Task: estimate the PBE result for Cs$_{5}$RbBr$_{6}$ (P2/m).
Answer: volume of the conventional unit cell 497.8 Å³, number of atoms in the cell 12 and volume per atom 41.48 Å³

Q: What does rVV10 give for Y$_{4}$Se$_{3}$SCl$_{4}$ (Fmm2)?
A: The volume of the conventional unit cell is 1360 Å³ and the number of atoms in the cell is 48.

Task: estimate the PBE result for zinc-blende InSb (F-43m).
Answer: volume of the conventional unit cell 292.2 Å³, number of formula units Z 4 and volume per atom 36.53 Å³

Q: What does PET-MAD-S 1.6+D3(BJ) (machine-learned potential) give for rutile stannic oxide?
A: The volume of the conventional unit cell (Z = 2) is 71.99 Å³.

Task: estimate the HSE06 result for Sc4Rh8TlInAl2 (I4/mmm).
Answer: volume of the conventional unit cell (32 atoms) 498.3 Å³ and volume per atom 15.57 Å³

Task: estimate the r²SCAN+SOC result for Mg2Zn2STe2Se (Pm).
Answer: volume of the conventional unit cell (8 atoms) 214.2 Å³

Task: estimate the SevenNet-l3i5 (machine-learned potential) result for CuReO$_{4}$ (copper(I) perrhenate) (Fd$\bar{3}$m).
Answer: volume of the conventional unit cell 670.8 Å³ and number of atoms in the cell 48

Q: What does LDA give for B20 PtAl?
A: The volume of the conventional unit cell is 113.2 Å³ and the number of formula units Z is 4.

Q: What does r²SCAN+SOC give for Ta$_{2}$Nb$_{5}$ (R$\bar{3}$m)?
A: The volume of the conventional unit cell (hexagonal axes) is 378.7 Å³ and the number of atoms in the cell is 21.

Q: What does HSE06 give for Cd$_{2}$ScSbO$_{6}$ (R3)?
A: The volume of the conventional unit cell (hexagonal axes, 30 atoms) is 364.5 Å³.

Task: estimate the LDA result for GeSiO$_{4}$ (I$\bar{4}$).
Answer: volume of the conventional unit cell 178.3 Å³ and number of formula units Z 2

Q: What does r2SCAN give for BiBO3 (R-3c)?
A: The volume of the conventional unit cell (hexagonal axes, 30 atoms) is 391.2 Å³.

Task: estimate the r²SCANh result for pseudobrookite Ga$_{2}$TiO$_{5}$.
Answer: volume of the conventional unit cell 351.4 Å³ and number of atoms in the cell 32

Q: What does r2SCAN give for Ge-fresnoite (barium titanium germanate) (P4bm)?
A: The volume of the conventional unit cell (Z = 2) is 411.8 Å³ and the volume per atom is 15.84 Å³.

Task: estimate the SevenNet-0+D3(BJ) (machine-learned potential) result for CaCd$_{3}$F$_{4}$Cl$_{4}$ (Pm).
Answer: volume of the conventional unit cell 239.4 Å³, number of atoms in the cell 12 and volume per atom 19.95 Å³

Q: What does r2SCAN give for CrAu$_{4}$ (I4/m)?
A: The volume of the conventional unit cell (Z = 2) is 170.6 Å³ and the volume per atom is 17.06 Å³.

Task: estimate the LDA result for Si$_{6}$C$_{4}$SnGe (Cm).
Answer: volume of the conventional unit cell 340.3 Å³, number of formula units Z 2 and volume per atom 14.18 Å³

Q: What does PBEsol give for Hg$_{3}$B$_{2}$Ge$_{3}$C$_{2}$ (P$\bar{6}$m2)?
A: The volume of the conventional unit cell (10 atoms) is 162.2 Å³ and the volume per atom is 16.22 Å³.

Task: estimate the PBE result for GeSi3O8 (C2).
Answer: volume of the conventional unit cell 367.7 Å³ and number of formula units Z 2

Q: What does r2SCAN give for Ti$_{2}$GeO$_{6}$ (I4/m)?
A: The volume of the conventional unit cell is 792.0 Å³, the number of atoms in the cell is 72 and the volume per atom is 11.00 Å³.

Q: What does PBEsol give for Mg2RuSn (P63/mmc)?
A: The volume of the conventional unit cell is 152.5 Å³ and the number of atoms in the cell is 8.

Task: estimate the r2SCAN result for antifluorite Li2Te (Fm-3m).
Answer: volume of the conventional unit cell 277.8 Å³ and number of formula units Z 4

Task: estimate the HSE06 result for pseudobrookite-type aluminium titanate.
Answer: volume of the conventional unit cell 323.2 Å³, number of atoms in the cell 32 and volume per atom 10.10 Å³

Q: What does LDA give for AlN (F-43m)?
A: The volume of the conventional unit cell (Z = 4) is 82.34 Å³.

Q: What does r2SCAN give for Li$_{3}$Ag$_{4}$Cd$_{6}$In$_{7}$S$_{20}$ (I$\bar{4}$)?
A: The volume of the conventional unit cell is 1950 Å³ and the number of formula units Z is 2.

Task: estimate the r2SCAN result for Ta3TiMo2 (P4/mmm).
Answer: volume of the conventional unit cell (6 atoms) 101.8 Å³ and volume per atom 16.96 Å³

Q: What does PET-MAD-S 1.6 (machine-learned potential) give for BeZnSeTe (R3m)?
A: The volume of the conventional unit cell (hexagonal axes) is 271.7 Å³, the number of atoms in the cell is 12 and the volume per atom is 22.64 Å³.

Task: estimate the SevenNet-l3i5 (machine-learned potential) result for Ti2NbVGe8 (C222).
Answer: volume of the conventional unit cell (24 atoms) 382.2 Å³

Task: estimate the PBEsol result for La4SnPbGe4 (P4/m).
Answer: volume of the conventional unit cell 258.2 Å³, number of atoms in the cell 10 and volume per atom 25.82 Å³

Task: estimate the PET-MAD-S 1.6 (machine-learned potential) result for Ag$_{4}$SnSb (P4mm).
Answer: volume of the conventional unit cell 124.8 Å³ and number of formula units Z 1

Task: estimate the r²SCAN+rVV10 result for CsCo2Te2 (I4/mmm).
Answer: volume of the conventional unit cell 270.5 Å³ and number of atoms in the cell 10

Task: estimate the r2SCAN result for HoZrPt$_{6}$ (P4/mmm).
Answer: volume of the conventional unit cell (8 atoms) 132.6 Å³ and volume per atom 16.58 Å³